1. tetragonal perovskite RbTaO3 in P4mm: DFT (r2SCAN) conventional cell volume (Z = 1) 66.45 Å³
2. O₂Tb₂Te in I4/mmm: SevenNet-l3i5 (machine-learned potential) conventional cell volume (10 atoms) 196.5 Å³, volume per atom 19.65 Å³
3. Ca₂O₁₀SiSnTi₂ in C2: DFT-PBEsol conventional cell volume 393.8 Å³, number of atoms in the cell 32, volume per atom 12.31 Å³
4. BaLi₂Mg₂ in I4/mmm: DFT-PBE conventional cell volume 307.5 Å³, number of formula units Z 2
5. Cu6SnTeS8 in F-43m: DFT-PBEsol conventional cell volume 1197 Å³, number of atoms in the cell 64
6. Ge₄SSeTe₂ in Pmm2: DFT-PBE conventional cell volume 199.9 Å³, number of formula units Z 1, volume per atom 24.99 Å³
7. IrRe3 in Pm-3m: hybrid DFT (HSE06) conventional cell volume (4 atoms) 56.96 Å³
8. Pb₃Se₄Sn in P4/mmm: HISS conventional cell volume 229.0 Å³, number of formula units Z 1
9. LaZn₂ in Imma: DFT (r2SCAN) conventional cell volume 265.4 Å³, number of atoms in the cell 12
10. Hf₃Si in I-4: DFT (r2SCAN) conventional cell volume 634.9 Å³, number of atoms in the cell 32
11. AuBiTh in P-6m2: r²SCAN+rVV10 conventional cell volume (3 atoms) 79.35 Å³
12. Gd₇Ni₈O₁₆Ti in P-1: hybrid DFT (HSE06) conventional cell volume 484.2 Å³, number of formula units Z 1, volume per atom 15.13 Å³